Within mBEEF, Ca2MgPd2 [Immm] is found to have a volume of the conventional unit cell (10 atoms) of 231.4 Å³ and a volume per atom of 23.14 Å³.
Within HSE, LaAuZn2Ga [F222] is found to have a volume of the unit cell (20 atoms) of 409.6 Å³.
Cs3ReH6 [Fm-3m] was studied in PET-OMat-S (machine-learned potential), where its unit cell volume (40 atoms) equals 822.3 Å³.
alpha-elemental iron was studied in SevenNet-l3i5 (machine-learned potential), where its unit-cell volume equals 22.97 Å³, its number of atoms in the cell equals 2 and its volume per atom equals 11.48 Å³.
In6GaSnO12 [R-3] was studied in r²SCAN, where its unit cell volume (hexagonal axes) equals 772.2 Å³, its number of formula units Z equals 3 and its volume per atom equals 12.87 Å³.
Within GGA-PBE, Ba2SnBi2 [Imm2] is found to have a volume of the conventional unit cell (Z = 2) of 388.8 Å³.
Within PET-OMAD-S (machine-learned potential), BaSc2Te4 [Cccm] is found to have a unit cell volume (Z = 4) of 1039 Å³ and a volume per atom of 37.09 Å³.
Sr2PbMgNb2O9 [P-3m1] was studied in GGA-PBE, where its unit cell volume equals 198.8 Å³ and its number of atoms in the cell equals 15.
ScB3S6 [P21/c] was studied in r2SCAN+rVV10, where its volume of the unit cell (Z = 4) equals 688.8 Å³.
Within r²SCAN, Ag3Al4 [C2/m] is found to have a unit cell volume (14 atoms) of 229.6 Å³ and a volume per atom of 16.40 Å³.
Cs5Cr2S6 [P1] was studied in r2SCAN+rVV10, where its unit cell volume (Z = 2) equals 873.9 Å³.
Within r2SCAN+SOC, Y3RhIn2Al3 [P-62m] is found to have a unit cell volume (Z = 1) of 196.2 Å³ and a volume per atom of 21.80 Å³.
Within r2SCAN+rVV10, USe2Br2 [P-1] is found to have a conventional cell volume of 311.3 Å³, a number of formula units Z of 2 and a volume per atom of 31.13 Å³.
Within GFN1-xTB (tight binding), In2GaAlN4 [I-4] is found to have a unit-cell volume of 234.7 Å³ and a number of atoms in the cell of 16.
NiCu2Zn [P4/mmm] was studied in optB88-vdW, where its unit cell volume equals 47.28 Å³ and its number of formula units Z equals 1.
Within r2SCAN+rVV10, BeIBr [Ima2] is found to have a unit cell volume of 371.4 Å³ and a number of formula units Z of 4.